Simulation summary

When YTh3P4 (Pm-3m) is calculated with r2SCAN, the number of electrons in occupied 4d states per Y atom is 1.9, the number of electrons in occupied 6d states per Th atom is 2.7, the number of electrons in occupied 5f states per Th atom is 0.5, the Th 5f-band center vs. E_F (occupied states) is -2.17 eV, the number of electrons in occupied 3p states per P atom is 3.7 and the P 3p-band center vs. E_F (occupied states) is -3.19 eV. We ran r2SCAN on Y6MgNi2 (Immm) and found that its number of electrons in occupied 4d states per Y atom is 2.2, its Y 4d-band center vs. E_F (occupied states) is -1.30 eV, its number of electrons in occupied 3d states per Ni atom is 8.9 and its Ni 3d-band center vs. E_F (occupied states) is -2.02 eV. We ran r2SCAN on Sc8N5 (R-3m) and found that its number of electrons in occupied 3d states per Sc atom is 1.6, its Sc 3d-band center vs. E_F (occupied states) is -2.66 eV, its number of electrons in occupied 2p states per N atom is 4.2 and its N 2p-band center vs. E_F (occupied states) is -4.27 eV. We ran r2SCAN on Hf2In5 (P4/mbm) and found that its number of electrons in occupied 5d states per Hf atom is 3.2, its Hf 5d-band center vs. E_F (occupied states) is -1.87 eV, its number of electrons in occupied 5s states per In atom is 1.1, its In 5s-band center vs. E_F (occupied states) is -5.77 eV, its number of electrons in occupied 5p states per In atom is 2.0 and its In 5p-band center vs. E_F (occupied states) is -3.06 eV. When SnPtMg2La (I4mm) is calculated with r2SCAN, the number of electrons in occupied 5d states per La atom is 2.1, the La 5d-band center vs. E_F (occupied states) is -2.10 eV, the number of electrons in occupied 4f states per La atom is 0.2, the La 4f-band center vs. E_F (occupied states) is -1.46 eV, the number of electrons in occupied 5d states per Pt atom is 9.3 and the Pt 5d-band center vs. E_F (occupied states) is -3.09 eV. When Ga4Ir2Ba3 (C2/m) is calculated with r2SCAN, the number of electrons in occupied 5p states per Ba atom is 5.9, the Ba 5p-band center vs. E_F (occupied states) is -13.78 eV, the number of electrons in occupied 5d states per Ir atom is 8.2, the Ir 5d-band center vs. E_F (occupied states) is -2.40 eV, the number of electrons in occupied 4s states per Ga atom is 1.4 and the Ga 4s-band center vs. E_F (occupied states) is -6.10 eV. We ran r2SCAN on CuZn2Ga8 (C2/m) and found that its number of electrons in occupied 3d states per Cu atom is 9.7, its Cu 3d-band center vs. E_F (occupied states) is -3.87 eV, its number of electrons in occupied 3d states per Zn atom is 9.9, its Zn 3d-band center vs. E_F (occupied states) is -7.98 eV, its number of electrons in occupied 4s states per Ga atom is 1.2 and its Ga 4s-band center vs. E_F (occupied states) is -6.08 eV. When Ba3Ca2Ag2 (C2/m) is calculated with r2SCAN, the number of electrons in occupied 5p states per Ba atom is 6.0, the Ba 5p-band center vs. E_F (occupied states) is -14.58 eV, the number of electrons in occupied 4d states per Ag atom is 9.9 and the Ag 4d-band center vs. E_F (occupied states) is -4.98 eV.